Simulation summary

HgZnSe2 (Pna21), Li on Hg's site, in the growth that favours it most
functional: r2SCAN+rVV10 with HSE06 band edges
ΔE$_{f}$(q = +1) with the Fermi energy at the VBM: 1.04 eV
ΔE$_{f}$(q = 0) with the Fermi energy at the VBM: 0.67 eV
ΔE$_{f}$(q = -1) with the Fermi energy at the VBM: 0.72 eV